DFT results

Task: estimate the PBEsol+DMFT result for the (0001) surface of Nb3C2 (space group R-3c) (7.5 Å film).
Answer: Sommerfeld coefficient γ 10.105 mJ/(mol K²)

Q: What does r2SCAN give for orthorhombic La2NiZn5 (space group Cmcm, no. 63)?
A: The energy above hull (E_hull) is 74 meV/atom, the cohesive energy is 2.80 eV per atom, the DOS at the Fermi level is 0.62 per eV per atom, the bare Sommerfeld coefficient is 11.68 mJ/(mol K²) and the crystallographic density D_x is 6.97 g/cm^3.

Task: estimate the PET-OMat, harmonic, at constant volume, on a structure that the potential relaxed and DFT didn't result for orthorhombic GeMnO5Sr (space group Cmce, no. 64).
Answer: constant-volume heat capacity C_V at 298 K (MLIP, harmonic approximation) 152.0 J/(mol K)

Task: estimate the r2SCAN result for orthorhombic Cu4Ge4YZr2 (space group Immm, no. 71).
Answer: energy above hull (E_hull) 31 meV/atom, cohesive energy 4.81 eV per atom, DOS at the Fermi level 0.38 per eV per atom, bare Sommerfeld coefficient 9.9 mJ/(mol K²) and crystallographic density D_x 7.57 g/cm^3

Q: What does r2SCAN+rVV10 give for rhombohedral AlAsO3 (space group R-3, no. 148)?
A: The molar heat capacity at constant volume at 50 K is 7.0 J/(mol K), the molar heat capacity at constant volume at 100 K is 25.0 J/(mol K), the molar heat capacity at constant volume at 200 K is 62.0 J/(mol K), the molar heat capacity at constant volume at 298 K is 85.5 J/(mol K), the molar heat capacity at constant volume at 600 K is 112.0 J/(mol K) and the molar heat capacity at constant volume at 1000 K is 120.0 J/(mol K).

Q: What does r2SCAN give for Sr2CoIn3 (space group P63/mmc)?
A: The energy above hull (E_hull) is 213 meV/atom, the cohesive energy is 2.87 eV per atom, the DOS at the Fermi level is 0.52 per eV per atom, the bare Sommerfeld coefficient is 7.32 mJ/(mol K²) and the crystallographic density D_x is 6.10 g/cm^3.

Task: estimate the PBEsol+DMFT result for hexagonal BiIn2Ni3 (space group P6/mmm, no. 191) (+0.75% biaxial strain in the (0001) plane).
Answer: Sommerfeld coefficient γ 10.818 mJ/(mol K²)

Q: What does r2SCAN give for rhombohedral Co4NiS8V (space group R3m, no. 160)?
A: The molar heat capacity at constant volume at 50 K is 32 J/(mol K), the molar heat capacity at constant volume at 100 K is 126 J/(mol K), the molar heat capacity at constant volume at 200 K is 251 J/(mol K), the molar heat capacity at constant volume at 298 K is 298 J/(mol K), the molar heat capacity at constant volume at 600 K is 335 J/(mol K) and the molar heat capacity at constant volume at 1000 K is 344 J/(mol K).

Task: estimate the r2SCAN result for hexagonal GaMg7 (space group P-6m2, no. 187).
Answer: energy above hull (E_hull) 37 meV/atom, cohesive energy 1.88 eV per atom, DOS at the Fermi level 0.35 per eV per atom, bare Sommerfeld coefficient 6.56 mJ/(mol K²) and crystallographic density D_x 2.33 g/cm^3

Q: What does r2SCAN give for Fe3Co4 (space group R-3m)?
A: The energy above hull (E_hull) is 87 meV/atom, the cohesive energy is 4.80 eV per atom, the DOS at the Fermi level is 0.65 per eV per atom, the bare Sommerfeld coefficient is 10.71 mJ/(mol K²) and the crystallographic density D_x is 8.49 g/cm^3.

Task: estimate the r2SCAN result for tetragonal Ga2GeLa5 (space group I4/mcm, no. 140).
Answer: energy above hull (E_hull) 19 meV/atom, cohesive energy 4.29 eV per atom, DOS at the Fermi level 0.72 per eV per atom, bare Sommerfeld coefficient 13.52 mJ/(mol K²) and crystallographic density D_x 6.39 g/cm^3

Task: estimate the r2SCAN, harmonic, at constant volume result for trigonal Ag5B2Ti2 (space group P-3m1, no. 164) (element: Ag).
Answer: C_V(298 K) from r2SCAN harmonic phonons 187.2 J/(mol K)

Task: estimate the r2SCAN result for monoclinic C5Ti5V (space group C2/m, no. 12).
Answer: energy above hull (E_hull) 75 meV/atom, cohesive energy 6.87 eV per atom, DOS at the Fermi level 0.37 per eV per atom, bare Sommerfeld coefficient 9.6 mJ/(mol K²) and crystallographic density D_x 4.92 g/cm^3

Task: estimate the PBEsol+DMFT result for monoclinic Al2CoCu3 (space group C2/m, no. 12).
Answer: Sommerfeld coefficient γ 48.012 mJ/(mol K²)

Task: estimate the PBEsol+DMFT result for orthorhombic ordered W0.5Mo0.5C (space group Pmm2, no. 25).
Answer: Sommerfeld coefficient γ 0.860 mJ/(mol K²)

Q: What does r2SCAN, harmonic, at constant volume give for 4H-Ag?
A: The C_V(298 K) from r2SCAN harmonic phonons is 24.4 J/(mol K).
When Ag (Fm-3m) is measured, the heat capacity is 25.9 J/(mol K) (average value).

Task: estimate the PBEsol+DMFT result for monoclinic Hf5Si6Ti (space group C2, no. 5).
Answer: Sommerfeld coefficient γ 7.87 mJ/(mol K²)

Task: estimate the r2SCAN result for rhombohedral LaPt9Y2 (space group R-3m, no. 166).
Answer: energy above hull (E_hull) 13 meV/atom, cohesive energy 6.31 eV per atom, DOS at the Fermi level 0.76 per eV per atom, bare Sommerfeld coefficient 21.5 mJ/(mol K²), crystallographic density D_x 15.4 g/cm^3 and DFT+SOC formation energy -1.009 eV per atom

Q: What does r2SCAN give for Y2RuAl4Ge2 (space group I4/mmm)?
A: The energy above hull (E_hull) is 0.0 meV/atom, the cohesive energy is 4.82 eV per atom, the DOS at the Fermi level is 0.37 per eV per atom, the bare Sommerfeld coefficient is 7.83 mJ/(mol K²) and the crystallographic density D_x is 5.11 g/cm^3.

Q: What does PBEsol+DMFT give for MoZrTiSe6 (space group Cm)?
A: The Sommerfeld coefficient γ is 18.891 mJ/(mol K²).

Task: estimate the r2SCAN+rVV10 result for tetragonal Cu2GeMgTe4 (space group I-42m, no. 121).
Answer: lattice vibrational entropy at 50 K 54.4 J/(mol K), lattice vibrational entropy at 100 K 131.2 J/(mol K), lattice vibrational entropy at 200 K 245.6 J/(mol K), lattice vibrational entropy at 298 K 320.0 J/(mol K), lattice vibrational entropy at 600 K 456.0 J/(mol K) and lattice vibrational entropy at 1000 K 556.8 J/(mol K)

Task: estimate the PBEsol+DMFT result for rhombohedral ordered VS0.5Se0.5Te (space group R3m, no. 160) (on the lattice of Zr2SSeTe2).
Answer: Sommerfeld coefficient γ 24.921 mJ/(mol K²)

Task: estimate the r2SCAN+U result for monoclinic Bi2CoMnO6 (space group C2/c, no. 15).
Answer: lattice vibrational entropy at 50 K 22 J/(mol K), lattice vibrational entropy at 100 K 66 J/(mol K), lattice vibrational entropy at 200 K 154 J/(mol K), lattice vibrational entropy at 298 K 228 J/(mol K), lattice vibrational entropy at 600 K 383 J/(mol K) and lattice vibrational entropy at 1000 K 506 J/(mol K)

Q: What does r2SCAN+rVV10, quasi-harmonic to first order, at constant pressure, with the electrons' part, if any give for cubic Laves phase Al2La (space group Fd-3m, no. 227)?
A: The heat capacity at constant pressure at 300 K (r2SCAN) is 72.0 J/(mol K).
In experiments on Al2La (Fd-3m), the heat capacity is 73.71 J/(mol K) (298 K).